First-principles data

Formula, Space group, Case, Theory, Remark, Result
ScTaO4, "P2_1/c, #14", -, GW (G₀W₀@r2SCAN), -, calculated bandgap energy 4.56 eV
Ho2Ge2O7, P41212, -, HSE, -, high-frequency dielectric constant 3.35; index of refraction 1.83; birefringence magnitude 0.011; reflectance in the transparent region below the gap 0.086; clamped-ion polarisability 14.9 Å³ per formula unit
K3Cu3Ta2S8, "C2/c, #15", -, r2SCAN with spin–orbit coupling, -, spin-orbit-induced spin splitting in the valence band 0.00 meV; spin-splitting parameter α of the valence band 0.00 eV Å; conduction-band spin splitting Δ_c 0.00 meV; linear spin-splitting coefficient of the conduction band 0.00 eV Å
Sm3CuGeS7, "P6_3, #173", -, r²SCAN, -, electron occupation of the 3p subshell per sulfur atom 4.7; band center ε_3p − E_VBM of occupied S states -2.65 eV
Hf6Cu7Zn16, "Fm-3m, #225", -, r²SCAN, -, absorptive part of the interband relative permittivity at 0.5 eV 92; absorptive part of the interband relative permittivity at 0.75 eV 53; absorptive part of the interband relative permittivity at 1 eV 48; absorptive part of the interband relative permittivity at 1.25 eV 48; absorptive part of the interband relative permittivity at 1.5 eV 31; absorptive part of the interband relative permittivity at 2 eV 20
Zr2PdPt3Si4, "P-4m2, #115", -, r²SCAN, -, Pt–Si nearest-neighbor distance 2.33 Å; Pd–Si nearest-neighbor distance 2.42 Å; Zr–Si nearest-neighbor distance 3.12 Å
MgB2N2, R-3m, (10-17) surface, r2SCAN+rVV10, -, surface energy γ 0.87 J m-2
Hf2MoSiC4, "P3m1, #156", -, MACE-MPA-0 (machine-learned potential), -, average volume per atom 13.8 Å3/atom
In2GaSn3, "Cmmm, #65", -, r²SCAN, -, ΔH_f 0.15 eV/atom
Ga5N3O3, "Pmm2, #25", -, GGA-PBEsol, without LO-TO splitting, maximum zone-center phonon frequency (no LO-TO splitting) 830 1/cm
CaYNi2Si4, "Amm2, #38", -, r²SCAN, -, N(E_F) 0.33 per eV per atom
Ba2CeAg5S6, C2/m, -, HSE, -, calculated direct gap E_g^dir 2.40 eV
Pt2SnS6, "C2/m, #12", -, r2SCAN+rVV10, -, stiffness matrix element C44 58.7 GPa; stiffness matrix element C55 15.6 GPa; stiffness matrix element C66 12.0 GPa; stiffness matrix element C15 1.9 GPa; stiffness matrix element C25 3.7 GPa; stiffness matrix element C35 23.0 GPa
Hf2TiGeO8, "P2/m, #10", -, r²SCAN, -, a-axis length 4.676 Å; cell length b 3.075 Å; cell parameter along the c axis 9.350 Å
Si6GeCSn4, "C2, #5", +2.4% equibiaxial strain in (001), r²SCAN, -, average volume per atom 23.3 Å3/atom
chalcopyrite CuAlSe2, -, (110) face, r2SCAN+rVV10, -, valence band maximum below the vacuum level 5.51 eV